DFT results

| Compound | Space group | Method | Result |
|---|---|---|---|
| Lu2Si2O7 (lutetium pyrosilicate) | P4_32_12 | r2SCAN meta-GGA | mean onsite force constant of the lutetium atoms 263 N/m; mean onsite force constant of the silicon atoms 712 N/m; mean onsite force constant of the oxygen atoms 308 N/m |
| Ca3Mg2Fe(CO3)6 | P-1 | r2SCAN+U | mean onsite force constant of the calcium atoms 123 N/m; mean onsite force constant of the magnesium atoms 159 N/m; mean onsite force constant of the iron atoms 159 N/m; mean onsite force constant of the carbon atoms 909 N/m; mean onsite force constant of the oxygen atoms 401 N/m |
| CuGaTeS | Cc | r2SCAN meta-GGA | mean onsite force constant of the copper atoms 64 N/m; mean onsite force constant of the gallium atoms 142 N/m; mean onsite force constant of the tellurium atoms 140 N/m; mean onsite force constant of the sulfur atoms 145 N/m |
| BaCaAgBi | F-43m | r2SCAN+rVV10 | mean onsite force constant of the barium atoms 66 N/m; mean onsite force constant of the calcium atoms 35 N/m; mean onsite force constant of the silver atoms 16 N/m; mean onsite force constant of the bismuth atoms 63 N/m |
| Bi2MgTiO6 (bismuth magnesium titanate) | R3 | r2SCAN meta-GGA | mean onsite force constant of the bismuth atoms 182 N/m; mean onsite force constant of the magnesium atoms 164 N/m; mean onsite force constant of the titanium atoms 345 N/m; mean onsite force constant of the oxygen atoms 166 N/m |
| MnSn2(BO3)2 | C2/m | r2SCAN+U+rVV10 | mean onsite force constant of the manganese atoms 136 N/m; mean onsite force constant of the tin atoms 157 N/m; mean onsite force constant of the boron atoms 591 N/m; mean onsite force constant of the oxygen atoms 296 N/m |
| Fe5Ga | Cmmm | r2SCAN meta-GGA | mean onsite force constant of the iron atoms 162 N/m; mean onsite force constant of the gallium atoms 151 N/m |
| CuTiF6 (copper(II) hexafluorotitanate) | P-1 | r2SCAN meta-GGA | mean onsite force constant of the copper atoms 220 N/m; mean onsite force constant of the titanium atoms 471 N/m; mean onsite force constant of the fluorine atoms 133 N/m |
| BiCuO3 | Pnma | r2SCAN meta-GGA | mean onsite force constant of the bismuth atoms 200 N/m; mean onsite force constant of the copper atoms 429 N/m; mean onsite force constant of the oxygen atoms 204 N/m |
| Sr3CdIrO6 | R-3c | r2SCAN meta-GGA | mean onsite force constant of the strontium atoms 108 N/m; mean onsite force constant of the cadmium atoms 143 N/m; mean onsite force constant of the iridium atoms 626 N/m; mean onsite force constant of the oxygen atoms 146 N/m |
| Sr2SnIrO6 | P2_1/c | r2SCAN meta-GGA | mean onsite force constant of the strontium atoms 117 N/m; mean onsite force constant of the tin atoms 388 N/m; mean onsite force constant of the iridium atoms 555 N/m; mean onsite force constant of the oxygen atoms 177 N/m |
| Ag2HgSI2 | Cmc2_1 | r2SCAN+rVV10 | mean onsite force constant of the silver atoms 41 N/m; mean onsite force constant of the mercury atoms 121 N/m; mean onsite force constant of the sulfur atoms 147 N/m; mean onsite force constant of the iodine atoms 56 N/m |
| FeSi-type OsSi | P213 | r2SCAN meta-GGA | mean onsite force constant of the osmium atoms 347 N/m; mean onsite force constant of the silicon atoms 229 N/m |
| Co6GaAl5 | Cmmm | r2SCAN meta-GGA | mean onsite force constant of the cobalt atoms 191 N/m; mean onsite force constant of the gallium atoms 182 N/m; mean onsite force constant of the aluminum atoms 181 N/m |
| MoC4O4F6 | P-1 | r2SCAN+U+rVV10 | mean onsite force constant of the molybdenum atoms 273 N/m; mean onsite force constant of the carbon atoms 855 N/m; mean onsite force constant of the oxygen atoms 439 N/m; mean onsite force constant of the fluorine atoms 283 N/m |
| Rb6O2Se | P31m | r2SCAN+rVV10 | mean onsite force constant of the rubidium atoms 41 N/m; mean onsite force constant of the oxygen atoms 54 N/m; mean onsite force constant of the selenium atoms 44 N/m |
| Ba6Te2Se3S | C2/m | r2SCAN+rVV10 | mean onsite force constant of the barium atoms 65 N/m; mean onsite force constant of the tellurium atoms 68 N/m; mean onsite force constant of the selenium atoms 56 N/m; mean onsite force constant of the sulfur atoms 44 N/m |
| BaYMn2O5 | P4/nmm | r2SCAN+U | mean onsite force constant of the barium atoms 89 N/m; mean onsite force constant of the yttrium atoms 157 N/m; mean onsite force constant of the manganese atoms 264 N/m; mean onsite force constant of the oxygen atoms 136 N/m |
| Al2TeS4 | I4/m | r2SCAN meta-GGA | mean onsite force constant of the aluminum atoms 200 N/m; mean onsite force constant of the tellurium atoms 84 N/m; mean onsite force constant of the sulfur atoms 144 N/m |
| Ba2Mg3F10 | C2/m | r2SCAN meta-GGA | mean onsite force constant of the barium atoms 102 N/m; mean onsite force constant of the magnesium atoms 209 N/m; mean onsite force constant of the fluorine atoms 103 N/m |
| AgMnCr4Se8 | F-43m | r2SCAN meta-GGA | mean onsite force constant of the silver atoms 78 N/m; mean onsite force constant of the manganese atoms 105 N/m; mean onsite force constant of the chromium atoms 144 N/m; mean onsite force constant of the selenium atoms 123 N/m |
| FePSe | P2_1/c | r2SCAN meta-GGA | mean onsite force constant of the iron atoms 292 N/m; mean onsite force constant of the phosphorus atoms 190 N/m; mean onsite force constant of the selenium atoms 242 N/m |
| Cs2CaH4 | I4/mmm | r2SCAN meta-GGA | mean onsite force constant of the cesium atoms 26 N/m; mean onsite force constant of the calcium atoms 93 N/m; mean onsite force constant of the hydrogen atoms 31 N/m |
| hollandite-type BaRu6O12 | - | r2SCAN meta-GGA | mean onsite force constant of the barium atoms 54 N/m; mean onsite force constant of the ruthenium atoms 438 N/m; mean onsite force constant of the oxygen atoms 226 N/m |